First-principles data

[MACE-MPA-0 (machine-learned potential)] monoclinic Ga₂Cu₄Pt₅Ni [C2/m], pressurized to 8 GPa: lowest optical phonon at the zone centre (negative if imaginary) = 41.61 cm⁻¹
[PBEsol] KMnSe2 [I-4m2]: lowest optical phonon at the zone centre (negative if imaginary) = 76.13 cm⁻¹